First-principles data

| Crystal | Symmetry | Method | Result |
|---|---|---|---|
| Cu4PtAl5 | P4/mmm | EAM (force field) | volume of the conventional unit cell (10 atoms) 147.6 Å³; volume per atom 14.76 Å³ |
| Ca3Ga2Sb4 | C2/c | GGA-PBEsol | unit-cell volume (Z = 4) 1035 Å³ |
| ScB4P5 | R3m, No. 160 | GFN1-xTB (tight binding) | unit cell volume (hexagonal axes, 30 atoms) 402.1 Å³; volume per atom 13.40 Å³ |
| TaW2N3 | P-6m2, No. 187 | GGA-PBE | conventional cell volume (Z = 1) 63.11 Å³; volume per atom 10.52 Å³ |
| MoV2C | Cmcm, No. 63 | rev-vdW-DF2 | volume of the unit cell 179.7 Å³; number of atoms in the cell 16 |
| Zr3P | I-4, No. 82 | r²SCAN | unit-cell volume (Z = 8) 634.9 Å³ |
| Tl6W2TeO18 | P321, No. 150 | r2SCAN+rVV10 | volume of the conventional unit cell 711.2 Å³; number of atoms in the cell 54 |
| Cs2PtCl2Br2 | Pmm2, No. 25 | r2SCAN+D3(BJ) | unit cell volume (Z = 1) 269.0 Å³ |
| cryptohalite (ammonium hexafluorosilicate) | Fm-3m, No. 225 | rev-vdW-DF2 | cell volume (Z = 4) 548.8 Å³; volume per atom 8.070 Å³ |
| Pt2Si | P63/mmc | GGA-PBEsol | unit cell volume (6 atoms) 87.53 Å³ |
| MoReS2Te2 | Cm, No. 8 | HSE06+D3(BJ) | volume of the conventional unit cell (24 atoms) 474.4 Å³ |
| Zr12C6As2PSe3 | P-62m, No. 189 | r2SCAN+SOC | cell volume V 393.2 Å³; number of formula units Z 1; volume per atom 16.38 Å³ |
| In7SnPb | P312 | DFT-LDA | unit cell volume 229.0 Å³; number of atoms in the cell 9; volume per atom 25.45 Å³ |
| Sc5Ni3 | P4/mmm, No. 123 | r²SCAN | volume of the conventional unit cell 146.0 Å³; number of formula units Z 1 |
| YNi6Si4 | P-6m2, No. 187 | r²SCAN | volume of the conventional unit cell 136.8 Å³; number of formula units Z 1; volume per atom 12.44 Å³ |
| Hf2ZnGa5 | Cmmm, No. 65 | r²SCAN | unit-cell volume 268.3 Å³; number of formula units Z 2 |
| ScAl2O3N | R3m, No. 160 | r²SCAN | cell volume V (hexagonal axes, 21 atoms) 218.2 Å³ |
| K4ICl3 | Pm-3m, No. 221 | PET-OMAD-S (machine-learned potential) | unit-cell volume 274.0 Å³; number of formula units Z 1 |
| ScMgHg2 | Fm-3m, No. 225 | r²SCAN | unit cell volume (16 atoms) 328.5 Å³; volume per atom 20.53 Å³ |
| SrCd2Bi2 | P-3m1, No. 164 | PET-MAD-S 1.6 (machine-learned potential) | cell volume V 164.5 Å³; number of atoms in the cell 5 |
| Pd5Ni | P-3m1 | GGA-PBE | volume of the unit cell (6 atoms) 88.33 Å³ |
| SrHf2Pt2 | I4/mmm, No. 139 | r²SCAN | cell volume V 233.7 Å³; number of formula units Z 2 |
| sodium lanthanum sulfide | P2_1/c, No. 14 | r²SCAN | unit-cell volume (16 atoms) 380.2 Å³ |
| tantalum disilicide | P6/mmm, No. 191 | GGA-PBEsol | unit cell volume (3 atoms) 43.30 Å³ |